First-principles data

With r²SCAN+rVV10, we obtain for ThTe [P-6m2, hexagonal] a lowest plasma frequency of any direction of 0.85 eV, a highest plasma frequency of any direction of 1.79 eV, a root-mean-square Fermi velocity of 3.03 10⁵ m/s, a resistivity times mean free path of 68.1 10⁻¹⁶ Ω m², a resistivity times mean free path, along the best axis of 51.2 10⁻¹⁶ Ω m² and a resistivity times mean free path, along the worst axis of 199.9 10⁻¹⁶ Ω m².
Calculations on Ti2Pd3Pt3 [P63/mmc, hexagonal] with DFT (PBEsol) yield a lowest plasma frequency of any direction of 1.17 eV, a highest plasma frequency of any direction of 1.49 eV, a root-mean-square Fermi velocity of 2.41 10⁵ m/s, a resistivity times mean free path of 79.3 10⁻¹⁶ Ω m², a resistivity times mean free path, along the best axis of 64.1 10⁻¹⁶ Ω m² and a resistivity times mean free path, along the worst axis of 150.4 10⁻¹⁶ Ω m².
With DFT (r2SCAN), we obtain for LaOs2Si2 [I4/mmm, tetragonal] a lowest plasma frequency of any direction of 3.42 eV, a highest plasma frequency of any direction of 5.49 eV, a root-mean-square Fermi velocity of 5.49 10⁵ m/s, a resistivity times mean free path of 16.2 10⁻¹⁶ Ω m², a resistivity times mean free path, along the best axis of 10.0 10⁻¹⁶ Ω m² and a resistivity times mean free path, along the worst axis of 23.4 10⁻¹⁶ Ω m².
With DFT (PBEsol), we obtain for CaIrB2 [Pnma, orthorhombic] a lowest plasma frequency of any direction of 2.29 eV, a highest plasma frequency of any direction of 3.27 eV, a root-mean-square Fermi velocity of 2.20 10⁵ m/s, a resistivity times mean free path of 15.5 10⁻¹⁶ Ω m², a resistivity times mean free path, along the best axis of 11.7 10⁻¹⁶ Ω m² and a resistivity times mean free path, along the worst axis of 21.7 10⁻¹⁶ Ω m².
Calculations on AcAgBi2 [P4/nmm, tetragonal] with r²SCAN+rVV10 yield a lowest plasma frequency of any direction of 1.27 eV, a highest plasma frequency of any direction of 5.60 eV, a root-mean-square Fermi velocity of 8.40 10⁵ m/s, a resistivity times mean free path of 24.9 10⁻¹⁶ Ω m², a resistivity times mean free path, along the best axis of 17.7 10⁻¹⁶ Ω m² and a resistivity times mean free path, along the worst axis of 132.4 10⁻¹⁶ Ω m².
With DFT (PBE), we obtain for Pa2Ga [I4/mcm, tetragonal] a lowest plasma frequency of any direction of 3.10 eV, a highest plasma frequency of any direction of 4.29 eV, a root-mean-square Fermi velocity of 2.17 10⁵ m/s, a resistivity times mean free path of 9.6 10⁻¹⁶ Ω m², a resistivity times mean free path, along the best axis of 7.1 10⁻¹⁶ Ω m² and a resistivity times mean free path, along the worst axis of 11.6 10⁻¹⁶ Ω m².
With DFT (r2SCAN), we obtain for LaRu2Si2 [I4/mmm] a lowest plasma frequency of any direction of 3.37 eV, a highest plasma frequency of any direction of 5.49 eV, a root-mean-square Fermi velocity of 5.73 10⁵ m/s, a resistivity times mean free path of 16.8 10⁻¹⁶ Ω m², a resistivity times mean free path, along the best axis of 10.3 10⁻¹⁶ Ω m² and a resistivity times mean free path, along the worst axis of 24.7 10⁻¹⁶ Ω m².
Calculations on LaNi2Ga2 [I4/mmm, tetragonal] with DFT (r2SCAN) yield a lowest plasma frequency of any direction of 4.70 eV, a highest plasma frequency of any direction of 5.16 eV, a root-mean-square Fermi velocity of 4.23 10⁵ m/s, a resistivity times mean free path of 9.7 10⁻¹⁶ Ω m², a resistivity times mean free path, along the best axis of 9.5 10⁻¹⁶ Ω m² and a resistivity times mean free path, along the worst axis of 9.8 10⁻¹⁶ Ω m².
With DFT (r2SCAN), we obtain for LuPt2Te6 [P-3m1] a lowest plasma frequency of any direction of 2.00 eV, a highest plasma frequency of any direction of 2.98 eV, a root-mean-square Fermi velocity of 5.57 10⁵ m/s, a resistivity times mean free path of 39.0 10⁻¹⁶ Ω m², a resistivity times mean free path, along the best axis of 32.3 10⁻¹⁶ Ω m² and a resistivity times mean free path, along the worst axis of 66.3 10⁻¹⁶ Ω m².